Simulation summary

tetragonal potassium acid fluoride; AM05; calculated band gap: 7.08 eV